r²SCAN+rVV10 gives Cu4(SO4)Se (P4/nbm) a volume of the conventional unit cell (20 atoms) of 271.0 Å³ and a volume per atom of 13.55 Å³.
r²SCAN+U gives anatase hafnium(IV) oxide a volume of the conventional unit cell of 168.1 Å³, a number of atoms in the cell of 12 and a volume per atom of 14.01 Å³.
revPBE+D3(BJ) gives AlB2-type LuB2 (P6/mmm) a volume of the conventional unit cell of 32.18 Å³ and a number of atoms in the cell of 3.
r2SCAN predicts that intermetallic Fe3CoAl4 (I4/mmm) has a volume of the conventional unit cell (Z = 2) of 196.0 Å³.